We ran rVV10 on titanium triselenide (P21/m) and found that its cell volume V (Z = 2) is 179.9 Å³.

We ran r2SCAN+D3(BJ)+SOC on TiAuAl (Cmcm) and found that its cell volume V (Z = 4) is 190.1 Å³ and its volume per atom is 15.84 Å³.

We ran PBEsol on Sc3TlC (Pm-3m) and found that its cell volume V is 91.29 Å³ and its number of atoms in the cell is 5.

We ran r2SCAN+rVV10 on Cs3Sr2Ta3O10 (I4/m) and found that its cell volume V is 1726 Å³ and its number of atoms in the cell is 72.